Calculated properties

r²SCAN+D3(BJ) gives NSe$_2$O in P$\bar{1}$ (at a pressure of 1 GPa) a lowest q = 0 optical phonon frequency ν$_{opt}$ (minus sign if imaginary) of 41.74 cm⁻¹. r²SCAN+rVV10 with HSE06 band edges gives the point defect Ta$_{\mathrm{Mo}}$ in 2H-molybdenum(IV) sulfide in P6$_3$/mmc (growth conditions most conducive to defect formation) (remark: The perfect crystal gains by a distortion that a defect or a carrier set off in another calculation, so it is probably unstable at 0 K, and these numbers are for the undistorted form) a defect formation enthalpy with the Fermi energy at midgap of -0.38 eV. RS-DDH predicts that Sr$_6$Te$_3$S$_2$Se in C2 has a calculated band-gap energy of 3.0 eV. r²SCAN predicts that BiZrO4 in P-1 has a 45 component of the elastic stiffness tensor in Voigt notation of -4.3 GPa, a 46 component of the elastic stiffness tensor in Voigt notation of 24.1 GPa and a 56 component of the elastic stiffness tensor in Voigt notation of 17.8 GPa. r²SCAN+rVV10 predicts that beryllium (10$\bar{1}$0) deposited on cubic zinc sulfide (110) has a shortest interatomic distance across the interface of 2.09 Å and an interfacial dipole energy of -0.170 eV. r²SCAN+U predicts that CsMn$_2$F$_6$ in Imma has an energy above the ground-state hull of 0.0 meV/atom and a density ρ of 3.97 g/cm³. r²SCAN gives Al$_3$Se$_2$S$_2$ in C2/m an atomic volume of 19 Å3/atom. PBEsol gives the point defect Au$_{\mathrm{Ru}}$ in MgRu$_2$Ge$_2$ in P4/mbm (1/12 substitution) a DOS near E$_F$ (about ±0.4 eV) of 0.376 states/eV per atom.